rhombohedral HoPm3Cs4S8 (space group R-3m) by r2SCAN+rVV10 shifted to the HSE06 gap (remark: 4f levels left out) → direct optical absorption onset E_onset at 1 μm⁻¹ 3.40 eV, computed offset of the absorption onset above the band gap 0.43 eV, direct optical absorption onset E_onset at 10 μm⁻¹ 3.59 eV, direct absorption coefficient at 589 nm 0.00 per μm, η_max of an ideal 0.5 μm thick solar cell (direct transitions only) 1.6 %
triclinic C7H12N6 (space group P-1) by r2SCAN+rVV10 shifted to the HSE06 gap → direct optical absorption onset E_onset at 1 μm⁻¹ 3.58 eV, computed offset of the absorption onset above the band gap 0.07 eV, direct optical absorption onset E_onset at 10 μm⁻¹ 3.76 eV, direct absorption coefficient at 589 nm 0.00 per μm, η_max of an ideal 0.5 μm thick solar cell (direct transitions only) 0.9 %
monoclinic C9H17NO3 (space group P21) by r2SCAN+rVV10 shifted to the HSE06 gap → direct optical absorption onset E_onset at 1 μm⁻¹ 6.57 eV, computed offset of the absorption onset above the band gap 0.02 eV, direct optical absorption onset E_onset at 10 μm⁻¹ 6.64 eV, direct absorption coefficient at 589 nm 0.00 per μm, η_max of an ideal 0.5 μm thick solar cell (direct transitions only) 0.0 %
trigonal AlInCdCl6 (space group P312) by r2SCAN+rVV10 shifted to the HSE06 gap → direct optical absorption onset E_onset at 1 μm⁻¹ 4.27 eV, computed offset of the absorption onset above the band gap 0.20 eV, direct optical absorption onset E_onset at 10 μm⁻¹ 4.50 eV, direct absorption coefficient at 589 nm 0.00 per μm, η_max of an ideal 0.5 μm thick solar cell (direct transitions only) 0.0 %
trigonal ZnB2C8N8 (space group P-3m1) by r2SCAN+rVV10 shifted to the HSE06 gap → direct optical absorption onset E_onset at 1 μm⁻¹ 7.68 eV, computed offset of the absorption onset above the band gap 0.36 eV, direct optical absorption onset E_onset at 10 μm⁻¹ 7.84 eV, direct absorption coefficient at 589 nm 0.00 per μm, η_max of an ideal 0.5 μm thick solar cell (direct transitions only) 0.0 %
triclinic C6H2O2Cl4·3H2O (space group P-1) by r2SCAN+rVV10 shifted to the HSE06 gap → direct optical absorption onset E_onset at 1 μm⁻¹ 4.47 eV, computed offset of the absorption onset above the band gap 0.38 eV, direct optical absorption onset E_onset at 10 μm⁻¹ 4.60 eV, direct absorption coefficient at 589 nm 0.00 per μm, η_max of an ideal 0.5 μm thick solar cell (direct transitions only) 0.0 %
monoclinic C12H8CdN4O2 (space group P21/c) by r2SCAN+rVV10 shifted to the HSE06 gap → direct optical absorption onset E_onset at 1 μm⁻¹ 2.98 eV, computed offset of the absorption onset above the band gap 0.01 eV, direct optical absorption onset E_onset at 10 μm⁻¹ 3.08 eV, direct absorption coefficient at 589 nm 0.00 per μm, η_max of an ideal 0.5 μm thick solar cell (direct transitions only) 4.7 %
KSbO2 (space group C2/c) by r2SCAN shifted to the HSE06 gap → direct optical absorption onset E_onset at 1 μm⁻¹ 3.39 eV, computed offset of the absorption onset above the band gap 0.47 eV, direct optical absorption onset E_onset at 10 μm⁻¹ 4.45 eV, direct absorption coefficient at 589 nm 0.00 per μm, η_max of an ideal 0.5 μm thick solar cell (direct transitions only) 2.3 %
trigonal TaNpSrO6 (space group P-31c) by r2SCAN shifted to the HSE06 gap → direct optical absorption onset E_onset at 1 μm⁻¹ 3.10 eV, computed offset of the absorption onset above the band gap 0.12 eV, direct optical absorption onset E_onset at 10 μm⁻¹ 3.11 eV, direct absorption coefficient at 589 nm 0.00 per μm, η_max of an ideal 0.5 μm thick solar cell (direct transitions only) 3.1 %
tetragonal HfCs2BrCl5 (space group I4mm) by r2SCAN+rVV10 shifted to the HSE06 gap → direct optical absorption onset E_onset at 1 μm⁻¹ 4.99 eV, computed offset of the absorption onset above the band gap 0.01 eV, direct optical absorption onset E_onset at 10 μm⁻¹ 5.33 eV, direct absorption coefficient at 589 nm 0.00 per μm, η_max of an ideal 0.5 μm thick solar cell (direct transitions only) 0.0 %
tetragonal MnMgCaCl6 (space group P42nm) by r2SCAN+U shifted to the HSE06 gap → direct optical absorption onset E_onset at 1 μm⁻¹ 6.25 eV, computed offset of the absorption onset above the band gap 0.57 eV, direct optical absorption onset E_onset at 10 μm⁻¹ 6.45 eV, direct absorption coefficient at 589 nm 0.00 per μm, η_max of an ideal 0.5 μm thick solar cell (direct transitions only) 0.0 %
orthorhombic Pb2RbCsF6 (space group Amm2) by r2SCAN shifted to the HSE06 gap + SOC → direct optical absorption onset E_onset at 1 μm⁻¹ 4.05 eV, computed offset of the absorption onset above the band gap 0.00 eV, direct optical absorption onset E_onset at 10 μm⁻¹ 4.86 eV, direct absorption coefficient at 589 nm 0.00 per μm, η_max of an ideal 0.5 μm thick solar cell (direct transitions only) 0.0 %